First-principles data

| Formula | Symmetry | Case | Theory | Result |
|---|---|---|---|---|
| (0 0 1)-oriented monoclinic ScHf3S6 surface | C2/m | top layer a half layer of Hf, then 3 S | DFT (r2SCAN) | surface energy σ 0.73 J/m^2 |
| rhombohedral Li6BaBi2Te | R3m | temperature: 600, bands: hse06, carriers: electrons, doping: 19 | perturbation theory (r2SCAN) | electronic dielectric constant supplied to AMSET 8.7 |
| Rb2CuPuBr6 | C2/m | - | hybrid DFT (HSE06) | calculated Eg^dir 3.08 eV |
| TaVMo | Imma | +1.2% shear strain between [010] and [001] | hybrid DFT (HSE06) | calculated band gap 0.00 eV |